r2SCAN run on HfNiBC (P4/nmm) finished: resistivity × MFP, worst axis = 12.6 ×10⁻¹⁶ Ω m²